First-principles data

Pt2AuZn in P4/mmm by r²SCAN => product of resistivity and electron mean free path along the least favourable axis 10.5 ×10⁻¹⁶ Ω m²
Zr8CoNi2 in I4/mmm by r²SCAN => product of resistivity and electron mean free path along the least favourable axis 18.9 ×10⁻¹⁶ Ω m²
BaCu<sub>6</sub>Al<sub>12</sub> in R-3m by r²SCAN => product of resistivity and electron mean free path along the least favourable axis 26.4 ×10⁻¹⁶ Ω m²
YTa<sub>3</sub>C<sub>4</sub> in Cmmm by r²SCAN => product of resistivity and electron mean free path along the least favourable axis 14.0 ×10⁻¹⁶ Ω m²
La<sub>4</sub>CuAu in Pnma by r²SCAN => product of resistivity and electron mean free path along the least favourable axis 66.6 ×10⁻¹⁶ Ω m²
MgGe2 in R-3m by r²SCAN => product of resistivity and electron mean free path along the least favourable axis 27.4 ×10⁻¹⁶ Ω m²
Zr<sub>5</sub>CBi<sub>3</sub> in P6<sub>3</sub>/mcm by r²SCAN => product of resistivity and electron mean free path along the least favourable axis 41.0 ×10⁻¹⁶ Ω m²
Li<sub>3</sub>Mn<sub>2</sub>HfSe<sub>6</sub> in C2/m by r²SCAN => product of resistivity and electron mean free path along the least favourable axis 67.6 ×10⁻¹⁶ Ω m², current spin polarization 100 %